DFT results

Crystal & Space group & Method & Result \\
\hline
Ag2SiTe2Se & Cmc21, no. 36 & r²SCAN+rVV10 and r²SCAN & electron polaron coupling constant α 0.207; binding energy of the electron polaron 4.7 meV; electron polaron effective mass 0.13 m₀; dimensionless Fröhlich hole–phonon coupling constant 0.446; binding energy E_pol of a hole polaron 10 meV; polaron-renormalised hole mass 0.63 m₀ \\
FrFe2Cl8 & C2/m, no. 12 & r²SCAN+U+rVV10 & average Bader volume of Fr 41.7 Å^3; average Bader volume of Fe 10.8 Å^3; average Bader volume of Cl 32.8 Å^3 \\